## KRh2VO6 (Cmc21)
r2SCAN+U results
net magnetic moment: 0.00 μB/atom